Simulation summary

Q: What does r²SCAN+rVV10 shifted to the HSE06 gap give for Ba₄Zr₃S₁₀ (space group I4/mmm, No. 139)?
A: The computed onset–gap separation (E_onset − E_gap) is 0.76 eV, the energy at which direct absorption first reaches 10 per micrometre is 2.40 eV, the direct absorption coefficient at 589 nm is 2.8 per μm and the ideal solar cell efficiency for a 0.5 μm thick absorber with direct absorption only is 16.9 %.

Task: estimate the r²SCAN+rVV10 result for NaLiSnSe₂ (space group C2/m, No. 12).
Answer: number of electrons in occupied 5s states per Sn atom 1.8, centre of gravity of the occupied Sn 5s states with respect to the top of the valence band -5.53 eV, number of electrons in occupied 5p states per Sn atom 1.9, number of electrons in occupied 4p states per Se atom 4.9 and centre of gravity of the occupied Se 4p states with respect to the top of the valence band -1.91 eV

Task: estimate the HSE06 result for Cs₂SiF₂Br₂Cl₂ (space group Fmmm, No. 69).
Answer: computed VBM–CBM gap 5.19 eV

Task: estimate the HSE06 with spin–orbit coupling result for Bi₄GeTe₇ (space group P3̄m1, No. 164).
Answer: undoped Seebeck coefficient at 300 K in the density-of-states scattering model -31 μV/K, undoped Seebeck coefficient at 600 K in the density-of-states scattering model -38 μV/K and undoped Seebeck coefficient at 900 K in the density-of-states scattering model -40 μV/K

Task: estimate the PBEsol result for RuIr₂Ge (space group Fm3̄m, No. 225).
Answer: density of states within about 0.2 eV of the Fermi energy 1.755 states/eV per atom, Fermi velocity averaged over the Fermi surface 2.189 10⁵ m/s, spin polarization around the Fermi energy -36.39 % and highest spin magnetic moment among all atomic sites 0.794 μB

Q: What does r²SCAN+rVV10 give for Cd₄TeSeS₂ (space group I4̄2m, No. 121)?
A: The B/G is 3.74, the longitudinal acoustic velocity is 3.73 km/s, the shear sound velocity is 1.66 km/s, the Debye sound velocity v_D is 1.87 km/s, the θ_Debye is 183 K and the minimum phonon thermal conductivity is 0.42 W m-1 K-1.

Task: estimate the r²SCAN with HSE06 band edges result for Ni on Ti's site in CaTi2O5 (space group Pbam) (site 4h at 0.12 0.64 0.5) (remark: further charges may be stable).
Answer: E(+2/+3) - E_VBM 0.77 eV, E_CBM - E(+2/+3) 3.53 eV, E(+1/+2) - E_VBM 0.80 eV, E_CBM - E(+1/+2) 3.49 eV, E(0/+1) - E_VBM 1.02 eV and E_CBM - E(0/+1) 3.27 eV

Task: estimate the r2SCAN result for the (101̄) surface of GdTa₃O₉ (space group P2₁/m, No. 11) (Gd-terminated, with 2 O beneath).
Answer: outward relaxation of surface Gd atoms relative to the slab center -0.22 angstrom